Task: estimate the PBEsol result for Cd2AuZn3 in R-3m.
Answer: unit cell volume (hexagonal axes, Z = 3) 301.3 Å³

Q: What does PBEsol give for TiMo5N6 in I4/mmm?
A: The unit cell volume (24 atoms) is 270.0 Å³.

Task: estimate the EAM (force field) result for TaW in Cmm2.
Answer: unit cell volume (Z = 6) 201.6 Å³ and volume per atom 16.80 Å³

Q: What does r2SCAN give for MgBeSn2P2As2 in P1?
A: The unit cell volume is 188.2 Å³, the number of atoms in the cell is 8 and the volume per atom is 23.53 Å³.

Task: estimate the r2SCAN result for Pb2SiGe3 in Cm.
Answer: unit cell volume 333.6 Å³, number of formula units Z 2 and volume per atom 27.80 Å³

Task: estimate the r2SCAN result for V2MoSi2 in P4/mbm.
Answer: unit cell volume 134.0 Å³ and number of formula units Z 2

Q: What does r2SCAN give for Ni6ZnCd in P-6m2?
A: The unit cell volume is 95.25 Å³ and the number of formula units Z is 1.

Task: estimate the r2SCAN result for La2Fe2P2N in C2/m.
Answer: unit cell volume 245.0 Å³ and number of atoms in the cell 14

Task: estimate the r2SCAN result for CrZr3(P2O7)4 in P1.
Answer: unit cell volume 570.0 Å³ and number of formula units Z 1

Q: What does MACE-MPA-0 (machine-learned potential) give for Zr4AsSe5 in C2/m?
A: The unit cell volume is 480.0 Å³, the number of atoms in the cell is 20 and the volume per atom is 24.00 Å³.

Q: What does PBEsol give for PtAg6 in I4/mmm?
A: The unit cell volume (14 atoms) is 228.7 Å³.

Task: estimate the r2SCAN result for MgCu4Au5 in P4/mmm.
Answer: unit cell volume (10 atoms) 150.7 Å³

Q: What does PBEsol give for fcc Ca in Fm-3m?
A: The unit cell volume is 162.3 Å³ and the number of atoms in the cell is 4.

Q: What does r2SCAN give for ScTe in Fm-3m?
A: The unit cell volume (Z = 4) is 203.9 Å³ and the volume per atom is 25.49 Å³.

Task: estimate the PET-OMat-S (machine-learned potential) result for Hg3SeTe2 in P-3m1.
Answer: unit cell volume (Z = 1) 165.6 Å³

Task: estimate the HSE06 result for MnCo10Ni in Pmm2 (remark: doubtful).
Answer: unit cell volume (12 atoms) 146.9 Å³

Task: estimate the r2SCAN result for DyZr3Ir2 in Fd-3m.
Answer: unit cell volume 2052 Å³, number of atoms in the cell 96 and volume per atom 21.38 Å³

Task: estimate the SG4 result for Sn4PbSe5 in I4/m.
Answer: unit cell volume 530.0 Å³ and number of formula units Z 2

Q: What does PBE give for Zr5Ge3 in P63/mcm?
A: The unit cell volume is 322.8 Å³ and the number of formula units Z is 2.

Q: What does r2SCAN give for TiCoPdGa in F-43m?
A: The unit cell volume (16 atoms) is 221.8 Å³.

Task: estimate the r2SCAN result for ScAu2Sn in Cmcm.
Answer: unit cell volume 326.6 Å³ and number of formula units Z 4

Q: What does r2SCAN give for KRhF4 in P21/c?
A: The unit cell volume (Z = 2) is 170.2 Å³.

Task: estimate the r²SCAN+U result for CsCrMo2O8 in P-3m1.
Answer: unit cell volume 224.2 Å³, number of formula units Z 1 and volume per atom 18.68 Å³

Task: estimate the r2SCAN result for CrFeIr2 in Pmmm (remark: doubtful: it relaxed to a cell whose proportions differ from the given one's by over 8%).
Answer: unit cell volume (Z = 1) 54.18 Å³